We ran r2SCAN shifted to the HSE06 gap on YScCS (#186) and found that its calculated excess of the optical onset over the energy gap is 0.60 eV, its direct optical absorption onset E$_{onset}$ at 10 μm⁻¹ is 1.37 eV, its absorption coefficient at 589 nm from direct transitions is 19 per μm and its ideal PCE at 0.5 μm absorber thickness (direct transitions only) is 11.6 %.